Calculated properties

crystal & symmetry & method & net moment per formula unit [μB] \\
\hline
CrCoF$_{6}$ & R$\bar{3}$ & vdW-DF-cx & 1.00 \\